Computed values

[r2SCAN meta-GGA] SrAlInSnO6 in R3, -2% biaxial strain in the (11-20) plane: strain normal to the (11-20) plane = 1.056 %
[HSE06 hybrid DFT] Pb3Mg2Se5 (lead magnesium selenide) in No. 166, +1% biaxial strain in the (11-20) plane: strain normal to the (11-20) plane = -0.861 %
[r2SCAN meta-GGA] In2Se in P-3m1, -1% biaxial strain in the (11-20) plane: strain normal to the (11-20) plane = 0.709 %
[r2SCAN meta-GGA] HfTiSn2C4 (hafnium titanium tin carbide) in No. 156, -1% biaxial strain in the (11-20) plane: strain normal to the (11-20) plane = 0.779 %